Computed values

compound  space group  functional  superconducting critical temperature Tc from the isotropic Eliashberg equations [K]
Li3Nb7Pd2  P4/mmm  isotropic Eliashberg theory in PBEsol  3.2
CaCuAs2  Pnma, orthorhombic  isotropic Eliashberg theory in r2SCAN  1.4